Simulation summary

Rh4PtNi (space group Pm) by HSE (remark: another spin order may be lower) -> total spin moment 7.04 μB per formula unit
Mn$_6$SnGeC$_2$ (space group #123) by revPBE (remark: another spin order may be lower) -> total magnetic moment per formula unit 7.32 μB